DFT results

TiTa2Nb2B6 (Cmmm, No. 65)
functional: DFT-r2SCAN
formation energy relative to the convex hull: 13 meV per atom
E_coh per atom: 7.34 eV per atom
DOS at E_F: 0.20 per eV per atom
γ_band: 5.2 mJ/(mol K²)
density: 9.43 g/cm^3
formation enthalpy with spin-orbit coupling: -0.924 eV per atom

Y8CP3Se3 (R-3m, No. 166)
functional: DFT-r2SCAN
formation energy relative to the convex hull: 42 meV per atom
E_coh per atom: 5.57 eV per atom
DOS at E_F: 0.44 per eV per atom
γ_band: 15.5 mJ/(mol K²)
density: 4.84 g/cm^3

W2Ru7Co (P3m1, No. 156), [1-100]–[0001] shear strain: +6.75%
functional: PBEsol+DMFT
Sommerfeld parameter γ: 29.06 mJ/(mol K²)

PtRh5Al6 (Cmmm, No. 65)
functional: PBEsol+DMFT
Sommerfeld parameter γ: 8.41 mJ/(mol K²)

LaCu2Ga (P6_3/mmc, No. 194)
functional: DFT-r2SCAN
formation energy relative to the convex hull: 47 meV per atom
E_coh per atom: 3.99 eV per atom
DOS at E_F: 0.76 per eV per atom
γ_band: 7.20 mJ/(mol K²)
density: 7.14 g/cm^3

Ba3SbO6 (P2_1/c, No. 14)
functional: DFT-r2SCAN
formation energy relative to the convex hull: 72 meV per atom
E_coh per atom: 4.97 eV per atom
DOS at E_F: 0.34 per eV per atom
γ_band: 8.0 mJ/(mol K²)
density: 5.97 g/cm^3
formation enthalpy with spin-orbit coupling: -2.396 eV per atom

Zn2CoMn9N12 (P-3m1, No. 164)
functional: r²SCAN, harmonic
vibrational entropy S_vib at 298 K (r2SCAN): 446 J/(mol K)
max. phonon frequency at q = 0 (r2SCAN, without NAC): 644 cm⁻¹
most negative vibrational frequency with the r2SCAN meta-GGA (0 if all frequencies are real): 0 cm⁻¹
lowest zone-centre optical mode frequency calculated with r2SCAN (negative if imaginary): 137 cm⁻¹
r²SCAN mean phonon frequency: 327 cm⁻¹
phonon zero-point energy computed with the r2SCAN functional: 60.8 meV per atom

Zr2BeGeTe (P-6m2, No. 187), element: Ge
functional: r²SCAN+rVV10, harmonic
band-edge frequency ratio f_upper/f_lower of the first phononic bandgap calculated with r2SCAN (1 if no gap exists): 1.38
phonon zero-point energy computed with the r2SCAN functional: 44.9 meV per atom
vibrational entropy S_vib at 298 K (r2SCAN): 138.0 J/(mol K)
Ge phonon band center from r2SCAN: 208 cm⁻¹
⟨F⟩_Ge (r²SCAN): 221 N/m
square root of the one-axis MSD of germanium atoms at 0 K calculated with the r²SCAN functional: 0.0364 angstrom